{"compound": "(001)-oriented ε-Au₃In surface", "system": "5.1 Å thick layer", "method": "r²SCAN", "work function φ [eV]": 4.7}